1. Fd-3m MgSc₂S₄(110)/P-4m2 Si₃Ge(112) [diamond structure (110)] stack: r²SCAN+rVV10 work of separation 1.20 J/m², shortest distance across 2.13 Å, interface dipole -0.478 eV
2. Cmc21 Sr2Nb2O7(010) on Pnma SrZrO3(010), fit 2: r²SCAN+rVV10 work of separation 1.17 J/m², shortest distance across 2.26 Å, interface dipole 0.0490 eV